[r2SCAN+rVV10] amorphous Hf90Al10 oxynitride with 50% N (remark: a learned potential made the glass): Cahill–Pohl κ_min at 300 K = 0.92 W/mK, Cahill-Pohl minimum thermal conductivity at high temperature = 1.0 W/mK, vL = 4.92 km/s, transverse sound velocity = 2.58 km/s
[r2SCAN+U] Mg₁₄CrVO₁₆ (Pmmm) (remark: has imaginary modes; without LO-TO splitting): highest phonon wavenumber at q = 0 (without LO–TO splitting) = 644 1/cm
[r²SCAN] Zr₂Mn₃Ga (R-3m): magnitude of CQ(Mn) = 26.0 MHz, highest NQR transition frequency for Mn = 7.50 MHz, main component Vzz of the EFG tensor at Ga = -1.68 ×10²¹ V/m², EFG asymmetry (Ga) = 0.46, magnitude of CQ(Ga) = 6.94 MHz, highest NQR transition frequency for Ga = 3.59 MHz
[HSE06+D3] PbBi₂Te₂Se₂ (R-3m): theoretical VBM–CBM gap = 0.5 eV
[r²SCAN] Ce₆Pa₄O₁₉ (Cm): μ0M = 0.17 T, spin polarization at the Fermi level = 92 %
[r2SCAN+rVV10 with HSE06 band edges] CdF₂(110) contacted by Co₂FeSi(110), lattice match 2 (remark: this method failed a lab check: a barrier's change between two metals on one substrate): φBn = 0.925 eV, φBp = 4.30 eV
[r²SCAN] V₂WMo (P4/mmm): bare intraband plasma frequency ħω_p = 7.67 eV, lowest-energy plasmon = 11.57 eV, −Re(ε)/Im(ε) at a wavelength of 633 nm = 0.00, fraction of incident sunlight absorbed by an opaque specimen = 34 %, light transmittance τv of a 10 nm layer = 16 %, hyperbolic bandwidth = 0.00 eV
[HSE06+SOC] LaZn₂PN₄ (I-42m), p-type conduction: Seebeck coefficient at 600 K and a carrier concentration of 1e+18 cm⁻³ = 696 uV/K, Seebeck coefficient at 600 K and a carrier concentration of 1e+19 cm⁻³ = 499 uV/K, Seebeck coefficient at 600 K and a carrier concentration of 1e+20 cm⁻³ = 312 uV/K, Seebeck coefficient at 600 K and a carrier concentration of 1e+21 cm⁻³ = 168 uV/K
[r2SCAN+rVV10] CoPt3Bi8 (P2/m): Im ε_inter at ħω = 0.5 eV = 41, Im ε_inter at ħω = 0.75 eV = 41, Im ε_inter at ħω = 1 eV = 36, Im ε_inter at ħω = 1.25 eV = 35, Im ε_inter at ħω = 1.5 eV = 35, Im ε_inter at ħω = 2 eV = 32
[r²SCAN] Y₂PS (R-3m): Im ε_inter at ħω = 3 eV = 4.9, Im ε_inter at ħω = 5 eV = 7.1
[r2SCAN+rVV10 with HSE06 band edges] MoTe2 on Mo0.75W0.25Te2 (remark: this method failed a lab check: barrier for holes): valence-band offset (Mo₀.₇₅W₀.₂₅Te₂ minus MoTe₂) = 0.108 eV
[r2SCAN+rVV10] LaHf4Se8 (R-3m): Fermi-level DOS projected onto La 5d orbitals (per eV per La atom) = 0.34, Fermi-level DOS projected onto La 4f orbitals (per eV per La atom) = 0.14, Fermi-level DOS projected onto Hf 5d orbitals (per eV per Hf atom) = 0.66, Fermi-level DOS projected onto Se 4p orbitals (per eV per Se atom) = 0.079
[r2SCAN+rVV10] Fr₂LiLaI₆ (Fm-3m): highest NQR transition frequency for I = 51.6 MHz
[r²SCAN] La2Mg2Al15 (R-3m): 450 nm reflectance = 74 %, 550 nm reflectance = 78 %, 633 nm reflectance = 78 %, 650 nm reflectance = 78 %
[r2SCAN+rVV10] Rb₂PrCl₅ (Pnma): shear modulus μ = 12.0 GPa, elastic modulus (E) = 30.4 GPa, Poisson's coefficient ν = 0.27, crystal density = 3.46 g/cm3, bulk modulus of elasticity = 20.9 GPa, Ranganathan–Ostoja-Starzewski anisotropy index = 0.72
[r²SCAN] Sc₂ZrSnC (P4/mmm): position of the reflectivity dip = 560 nm, reflectivity at the dip wavelength = 42 %
[r²SCAN] northupite (Na₃Mg(CO₃)₂Cl), at 300 K: third-order anharmonic force in classically sampled thermal configurations as a percent of the harmonic force = 14, wave-like tunneling share of κL in percent = 41
[r²SCAN] Hf₉W₄Ni (P6₃/mmc): Bader partial charge averaged over Hf sites = 0.93 e, Bader partial charge averaged over W sites = -1.52 e, Bader partial charge averaged over Ni sites = -2.32 e
[r2SCAN+rVV10] Ba2PdSb2 (C2/m): 5p-projected electron count per Ba site in the occupied bands = 6.0, Ba 5p-band center vs. EF (occupied states) = -13.39 eV, 4d-projected electron count per Pd site in the occupied bands = 9.5, Pd 4d-band center vs. EF (occupied states) = -2.58 eV, 5s-projected electron count per Sb site in the occupied bands = 1.7, Sb 5s-band center vs. EF (occupied states) = -8.65 eV
[r2SCAN+rVV10] C₈H₇IO (Cc): distance to the convex hull = 192 meV atom⁻¹, cohesive energy (E_coh) = 4.94 eV/atom, crystal density = 2.16 g/cm3, spin-orbit-corrected formation energy per atom = -0.094 eV/atom
[r2SCAN+U] MnTaWO₆ (P4₂nm): per-axis rms displacement of Mn atoms from equilibrium at 298 K = 0.078 Å, per-axis rms displacement of Ta atoms from equilibrium at 298 K = 0.063 Å, per-axis rms displacement of W atoms from equilibrium at 298 K = 0.058 Å, per-axis rms displacement of O atoms from equilibrium at 298 K = 0.077 Å
[HSE] Rb₂(O₂)Br₂ (P-3m1): theoretical VBM–CBM gap = 3.2 eV
[r²SCAN] TiWMn2 (Fm-3m), (110) surface, no spin: vacuum work function = 4.8 eV
[r2SCAN+rVV10] C₁₈H₁₆CoN₁₄O₂ (P-1): width of the fully spin-polarized energy window below the VBM = 0.34 eV, energy of the other spin channel's band edge above the conduction band minimum = 0.44 eV